| compound | space group | theory | result |
|---|---|---|---|
| Ba2SnGe | P2_1/m | r2SCAN meta-GGA | DOS at E_F 0.25 per eV per atom |
| BaCo2S3 | Cmcm | r²SCAN shifted to the HSE06 gap | calculated absorption onset energy minus bandgap 0.55 eV; direct absorption onset at α = 10 μm⁻¹ 2.54 eV; direct absorption coefficient at 589 nm 0.00 per μm; theoretical maximum power conversion efficiency of a 0.5 μm thick solar cell from direct absorption 10.0 % |